Computed values

formula, symmetry, method, valence spin splitting [meV], valence spin splitting coefficient α [eV Å], conduction spin splitting [meV], conduction spin splitting coefficient α [eV Å]
InCl3, R-3, r2SCAN+SOC, 0.00, 0.00, 0.00, 0.00
Cs2UAs2O9, "Pmmn, #59", r2SCAN+SOC, 0.00, 0.00, 0.00, 0.00